Computed values

Mobile electrons in Ba<sub>4</sub>O<sub>3</sub>F<sub>2</sub> (space group C2/m) was studied in r2SCAN + SOC, where its highest power factor over relaxation time (300 K) equals 9.3 ×10¹⁰ W/(m K² s), its highest power factor over relaxation time (600 K) equals 21 ×10¹⁰ W/(m K² s) and its highest power factor over relaxation time (900 K) equals 31 ×10¹⁰ W/(m K² s).